## Hf$_{5}$N$_{6}$Rb (P$\bar{3}$m1)
DFT-r2SCAN results
area fraction of the dominant facet family in the Wulff shape: 69 %
particle elongation (Gibbs–Wulff construction): 1
sphericity of the equilibrium crystal shape: 0.60
ΔE$_{f}$ (5 nm particle): -1.599 eV atom⁻¹